First-principles data

AmK6O6 (R-3)
functional: r2SCAN
formation enthalpy: -1.80 eV per atom

MnAg2GeTe4 (I-42m)
functional: r²SCAN+rVV10
formation enthalpy: -0.16 eV per atom

C10H6S2 (P-1)
functional: r²SCAN+D3(BJ)
formation enthalpy: -0.01 eV per atom

Fe2YGeC (Cmcm), no spin
functional: r2SCAN
formation enthalpy: -0.25 eV per atom